r2SCAN shifted to the HSE06 gap predicts that Na3Ho3TeS8 (space group R-3m) has an ordinary-ray index of refraction at a wavelength of 589 nm of 2.95 and a refractive index n_c at 589 nm of 2.52.

r2SCAN+rVV10 and r2SCAN predicts that BiAsTeSe₂ (space group R3m, rhombohedral) has an average electronic permittivity ε_el of 23.29.

r2SCAN+rVV10 predicts that AgGaCl₄ (silver tetrachlorogallate) (space group I-4, tetragonal) has a shear modulus of 3.0 GPa, an E of 8.3 GPa, a lateral contraction ratio ν of 0.40, a density ρ of 3.31 g/cm3, a K of 13.0 GPa and a universal elastic anisotropy index of 3.0.

GFN1-xTB (tight binding) gives InB₃N₃P (space group Imm2, orthorhombic) (remark: doubtful: it relaxed to a cell whose proportions differ from the given one's by over 8%) a DOS within ~0.2 eV of E_F of 0.358 states/eV per atom.

SCAN+rVV10 gives the (11-20) facet of LiBaAlF₆ (space group P312, trigonal) (7.7 Å thick) (remark: doubtful: it includes the strain energy of another functional's geometry) a surface energy of 0.8 J/m^2.

r2SCAN gives BaSrMgSi₂O₇ (space group P2₁, monoclinic) a static relative permittivity of 8.

r2SCAN+rVV10 predicts that the (40-3) facet of InSe (indium monoselenide) (space group C2/m, monoclinic) (remark: may be polar) has a surface energy of 0.4 J/m^2.

HSE06 gives a random alloy of Sb0.75Bi1.25Se3 (space group Pnma) an energy gap E_g from the VBM to the CB valley at k ≈ (0, 0.14, 0) of 1.57 eV, an energy gap E_g from the VBM to the CB valley at k ≈ (0.27, 0.29, 0) of 1.59 eV and an E_g to the CB edge at the BZ-boundary k-point (0.5, 0, 0) of 1.80 eV.

r2SCAN+rVV10 shifted to the HSE06 gap gives KPrTe4 (space group P4/nbm) (remark: 4f levels left out) a computed energy difference ΔE (absorption onset minus band gap) of 1.07 eV, a lowest photon energy with direct absorption coefficient α_dir ≥ 10 μm⁻¹ of 2.07 eV, a direct contribution to the absorption coefficient at 589 nm of 15 per μm and a limiting efficiency of a 0.5-micrometre-thick solar cell based on the direct absorption spectrum of 8.2 %.

HSE06 gives Zr₄CuZn (space group P4/mmm, tetragonal) a compression modulus of 105 GPa.

mBEEF gives neutral Cd on the P site in ordered Cs₀.₅Rb₀.₅CdP (space group P-3m1, trigonal) (24-atom supercell) (remark: doubtful: the moment doesn't fit the electron count, so bands are partly filled on this k-mesh) a net spin magnetic moment per cell of 1.111 μ_B and a highest spin moment of any atom of 0.071 μ_B.

PBEsol predicts that SnGe₂STe₂ (space group P3m1, trigonal) (at 2 gigapascals) has a lowest zone-center optical phonon frequency (negative if imaginary) of 67.43 cm-1, a κ_l,avg (300 K) of 1.886 W m⁻¹ K⁻¹, an in-plane (⊥ c) lattice thermal conductivity at 300 K of 1.938 W m⁻¹ K⁻¹, a c-axis lattice thermal conductivity at 300 K of 1.783 W m⁻¹ K⁻¹ and a mean κ_lat of the monoisotopic crystal at T = 300 K of 1.903 W m⁻¹ K⁻¹.